Computed values

r2SCAN+rVV10 gives potassium lutetium silver telluride (KLuAgTe₃) (space group P2₁/m, No. 11) an electronic density of states N(E_F) with SO coupling of 0.34 per eV per atom.
DFT (r2SCAN) gives the La-Mg-Pt compound LaMg₂Pt (space group Cmcm, No. 63) an electronic density of states N(E_F) with SO coupling of 0.49 per eV per atom and a cohesion energy calculated with SO coupling of 3.84 eV atom⁻¹.
r2SCAN+rVV10 gives Tl₃AgTe₂Se₆ (space group C2/m, No. 12) an electronic density of states N(E_F) with SO coupling of 0.011 per eV per atom.
DFT (r2SCAN) predicts that the Ta-Co-Ga compound TaCo₅Ga₄ (space group P4/mmm, No. 123) has an electronic density of states N(E_F) with SO coupling of 0.33 per eV per atom.
r2SCAN+rVV10 predicts that KTh2Se6 (space group Immm) has an electronic density of states N(E_F) with SO coupling of 0.08 per eV per atom.
DFT (r2SCAN) predicts that the Sr-Au-Al compound Sr₂Au₃Al₅ (space group Ibam, No. 72) has an electronic density of states N(E_F) with SO coupling of 0.40 per eV per atom.
DFT (r2SCAN) predicts that the Ca-Ir-Ga-Al compound Ca₂Ir₂GaAl (space group Ibam, No. 72) has an electronic density of states N(E_F) with SO coupling of 0.42 per eV per atom.
DFT (r2SCAN) gives rubidium plutonium fluoride (Rb₂Pu₂F₇) (space group Cmmm, No. 65) an electronic density of states N(E_F) with SO coupling of 0.67 per eV per atom.
DFT (r2SCAN) predicts that Mg14CrSn (space group Amm2) has an electronic density of states N(E_F) with SO coupling of 0.39 per eV per atom.
DFT (r2SCAN) gives lanthanum nickel antimonide (La₄NiSb) (space group P2₁/m, No. 11) an electronic density of states N(E_F) with SO coupling of 0.77 per eV per atom.
DFT (r2SCAN) gives YbAuIn (space group P-62m) an electronic density of states N(E_F) with SO coupling of 1.69 per eV per atom.
r2SCAN+rVV10 predicts that Mn₂GeTe₄ olivine has an electronic density of states N(E_F) with SO coupling of 0.10 per eV per atom.
DFT (r2SCAN) predicts that the Ta-Ru-Pt compound Ta₃Ru₂Pt (space group Pmma, No. 51) has an electronic density of states N(E_F) with SO coupling of 0.74 per eV per atom and a cohesion energy calculated with SO coupling of 7.08 eV atom⁻¹.
DFT (r2SCAN) gives platinum indium germanide (Pt₁₂In₃Ge) (space group P4/mmm, No. 123) an electronic density of states N(E_F) with SO coupling of 0.53 per eV per atom.
r2SCAN+rVV10 predicts that cesium lithium thallium bromide (Cs₂LiTlBr₅) (space group Cmc2₁, No. 36) has an electronic density of states N(E_F) with SO coupling of 0.09 per eV per atom.
DFT (r2SCAN) predicts that the Ho-Ag-Pb compound HoAgPb (space group P6₃mc, No. 186) has an electronic density of states N(E_F) with SO coupling of 0.12 per eV per atom.
DFT (r2SCAN) predicts that ScHfZr2O (space group P4/mmm) has an electronic density of states N(E_F) with SO coupling of 0.96 per eV per atom and a cohesion energy calculated with SO coupling of 6.02 eV atom⁻¹.
DFT (r2SCAN) predicts that Eu2Os2Si2B (space group C2/m) has an electronic density of states N(E_F) with SO coupling of 1.15 per eV per atom.
DFT (r2SCAN) predicts that In4GaSn2 (space group R-3m) has an electronic density of states N(E_F) with SO coupling of 0.46 per eV per atom.
DFT (r2SCAN) gives the Ta-Rh-Ir compound TaRh₆Ir (space group P4/mmm, No. 123) an electronic density of states N(E_F) with SO coupling of 1.00 per eV per atom and a cohesion energy calculated with SO coupling of 5.96 eV atom⁻¹.
DFT (r2SCAN) predicts that Ce2AmO6 (space group P-3m1) has an electronic density of states N(E_F) with SO coupling of 0.24 per eV per atom.
r2SCAN+rVV10 gives NiBi3 (space group Im-3) an electronic density of states N(E_F) with SO coupling of 0.64 per eV per atom.
DFT (r2SCAN) gives the Ca-Ag-Au compound Ca₆AgAu₂ (space group Immm, No. 71) an electronic density of states N(E_F) with SO coupling of 0.69 per eV per atom.
DFT (r2SCAN) predicts that the Mg-Hf-Zr compound Mg₃HfZr₁₂ (space group P4/mmm, No. 123) has an electronic density of states N(E_F) with SO coupling of 1.05 per eV per atom and a cohesion energy calculated with SO coupling of 4.85 eV atom⁻¹.